First-principles data

When tetragonal RhPt9Zn2 [No. 123] is calculated with r2SCAN, the average QTAIM charge of Rh is 0.33 e, the average QTAIM charge of Pt is -0.22 e and the average QTAIM charge of Zn is 0.81 e.